Calculated properties

According to r²SCAN+U, CsNi$_2$CoO$_6$ (space group P$\bar{3}$1m, no. 162) has a crystal density of 4.71 g/cm^3 and an energy relative to the most stable decomposition products of -39 meV/atom.

At the r²SCAN+rVV10 level, InTaS$_2$ (space group P6$_3$/mmc, no. 194) shows a crystal density of 7.44 g/cm^3, an energy relative to the most stable decomposition products of 41 meV/atom, an atomisation energy per atom of 5.27 eV per atom and an electronic density of states at the Fermi level N(E$_F$) of 0.36 per eV per atom.

At the r²SCAN+D4 level, Li$_2$BiSBr$_3$ (space group P3m1, no. 156) shows a crystal density of 4.35 g/cm^3.

According to r2SCAN, TiCo$_2$Be (space group Fm$\bar{3}$m, no. 225) has a crystal density of 6.82 g/cm^3, an energy relative to the most stable decomposition products of -55 meV/atom and an atomisation energy per atom of 4.83 eV per atom.

According to r2SCAN, NaTl-type LiZn (space group Fd-3m) has a crystal density of 4.24 g/cm^3, an energy relative to the most stable decomposition products of -21 meV/atom, an atomisation energy per atom of 1.73 eV per atom and an electronic density of states at the Fermi level N(E$_F$) of 0.29 per eV per atom.

Experiment gives BaF2 (Fm-3m) a density of 4.88 g/cm³ (single crystal) and a = 6.2 Å (cubic, 300 K). At the PBEsol level, cubic barium difluoride (space group Fm$\bar{3}$m, no. 225) shows a crystal density of 4.972 g/cm^3, a mean nearest-neighbour (NN) spacing of 2.669 angstrom, a unit-cell parameter a of 6.164 angstrom and a ⟨d⟩ from the Ba site to its 8 NNs of 2.669 angstrom.

According to PBE, double perovskite LiLa$_2$RuO$_6$ has a crystal density of 6.33 g/cm^3, an energy relative to the most stable decomposition products of -33 meV/atom and an atomisation energy per atom of 6.00 eV per atom.

According to r2SCAN, MgHg$_2$ZnS$_4$ (space group P$\bar{4}$m2, no. 115) has a crystal density of 5.49 g/cm^3, an energy relative to the most stable decomposition products of 38 meV/atom and an atomisation energy per atom of 2.74 eV per atom.

According to r2SCAN, Rb$_2$AuRhCl$_6$ (space group Fm$\bar{3}$m, no. 225) has a crystal density of 4.50 g/cm^3 and an atomisation energy per atom of 3.10 eV per atom.

When CuAl (η, C2/m) is measured, the density is 5.31 g/cm³. At the PBEsol level, CuAl (space group P$\bar{6}$m2, no. 187) shows a crystal density of 5.679 g/cm^3, a mean nearest-neighbour (NN) spacing of 2.565 angstrom, a unit-cell parameter a of 2.756 angstrom, a lattice parameter c of 4.023 angstrom and a ⟨d⟩ from the Cu site to its 12 NNs of 2.661 angstrom.

At the r2SCAN level, Fe$_3$Ni$_4$As$_4$ (space group P$\bar{4}$3m, no. 215) shows a crystal density of 7.01 g/cm^3, an energy relative to the most stable decomposition products of 71 meV/atom, an atomisation energy per atom of 4.16 eV per atom and an electronic density of states at the Fermi level N(E$_F$) of 0.20 per eV per atom.

At the vdW-DF3-opt2 level, ReTeS (space group F-43m) shows a crystal density of 8.96 g/cm^3.

According to r2SCAN, NaBaIrH$_6$ (space group F$\bar{4}$3m, no. 216) has a crystal density of 5.04 g/cm^3, an energy relative to the most stable decomposition products of -28 meV/atom and an atomisation energy per atom of 3.32 eV per atom.

According to r2SCAN, CaCo$_2$P$_2$ (space group I4/mmm, no. 139) has a crystal density of 5.20 g/cm^3, an energy relative to the most stable decomposition products of -42 meV/atom, an atomisation energy per atom of 4.52 eV per atom and an electronic density of states at the Fermi level N(E$_F$) of 0.44 per eV per atom.

In experiments on IrAs3 (Im-3), the density is 9.12 g/cm³ (skutterudite). According to r2SCAN, IrAs3 (space group Im-3) has a crystal density of 8.97 g/cm^3, an energy relative to the most stable decomposition products of -79 meV/atom and an atomisation energy per atom of 4.43 eV per atom.

At the r2SCAN level, CaAg$_2$S$_2$ (space group P$\bar{3}$m1, no. 164) shows a crystal density of 5.13 g/cm^3 and an energy relative to the most stable decomposition products of 22 meV/atom.

When Pt3Si (phase not stated) is measured, the density is 17.549 g/cm³ (X-ray). At the r2SCAN level, Pt$_3$Si (space group I4/mcm, no. 140) shows a crystal density of 17.29 g/cm^3, an atomisation energy per atom of 5.92 eV per atom and an electronic density of states at the Fermi level N(E$_F$) of 0.195 per eV per atom.

According to r²SCAN+U+rVV10, KMoCl$_4$ (space group Cmc2$_1$, no. 36) has a crystal density of 2.87 g/cm^3.

In experiments on RbI (Fm-3m), the density is 3.55 g/cm³ (cubic, 298 K). At the rev-vdW-DF2 level, B1 rubidium iodide shows a crystal density of 3.60 g/cm^3 and an energy relative to the most stable decomposition products of -267 meV/atom.

According to r2SCAN, IrCu$_3$H$_6$ (space group P$\bar{3}$1c, no. 163) has a crystal density of 6.55 g/cm^3, an energy relative to the most stable decomposition products of 122 meV/atom and an atomisation energy per atom of 3.16 eV per atom.

According to r²SCAN+rVV10, MnCd2P2 (space group C2/m) has a crystal density of 5.74 g/cm^3, an energy relative to the most stable decomposition products of 175 meV/atom and an atomisation energy per atom of 2.76 eV per atom.

At the r2SCAN level, Li$_2$Zn$_3$SiAs$_4$ (space group I$\bar{4}$2m, no. 121) shows a crystal density of 4.74 g/cm^3, an energy relative to the most stable decomposition products of 72 meV/atom and an atomisation energy per atom of 2.79 eV per atom.

At the r2SCAN level, Bi$_2$MgHfO$_6$ (space group P2$_1$/c, no. 14) shows a crystal density of 9.21 g/cm^3 and an atomisation energy per atom of 5.30 eV per atom.

According to r2SCAN, CaPt$_2$Be$_2$ (space group I4/mmm, no. 139) has a crystal density of 9.51 g/cm^3, an atomisation energy per atom of 4.96 eV per atom and an electronic density of states at the Fermi level N(E$_F$) of 0.377 per eV per atom.

According to r2SCAN, tetragonal lanthanum orthovanadate (space group I4$_1$/amd, no. 141) has a crystal density of 4.63 g/cm^3 and an atomisation energy per atom of 6.60 eV per atom.

At the r²SCAN+U level, NiTcO$_3$ (space group R3c, no. 161) shows a crystal density of 6.51 g/cm^3.

At the r2SCAN level, TlAgF$_6$ (space group P4/mnc, no. 128) shows a crystal density of 6.49 g/cm^3, an energy relative to the most stable decomposition products of 23 meV/atom and an atomisation energy per atom of 2.84 eV per atom.

In experiments on CsH (Fm-3m), the density is 3.4 g/cm³ (298 K) and the cohesive energy is 82 kcal/mol. According to r2SCAN, caesium hydride (CsH) (space group I4/m, no. 87) has a crystal density of 2.84 g/cm^3, an energy relative to the most stable decomposition products of 61 meV/atom and an atomisation energy per atom of 1.71 eV per atom.

According to r2SCAN, Mg2NI (space group I-42d) has a crystal density of 3.66 g/cm^3 and an atomisation energy per atom of 3.26 eV per atom.

At the r²SCAN+U level, Mn$_2$I$_3$Cl (space group C2, no. 5) shows a crystal density of 3.66 g/cm^3 and an energy relative to the most stable decomposition products of 51 meV/atom.

At the r²SCAN+U level, RbMnF$_4$ (space group P2$_1$/c, no. 14) shows a crystal density of 3.91 g/cm^3 and an energy relative to the most stable decomposition products of -23 meV/atom.

As measured, CeFeO3 (Pnma) has a density of 6.827 g/cm³ (perovskite, from unit-cell volume). At the r2SCAN level, CeFeO$_3$ (space group Pnma, no. 62) shows a crystal density of 6.80 g/cm^3, an energy relative to the most stable decomposition products of 38 meV/atom and an atomisation energy per atom of 6.20 eV per atom.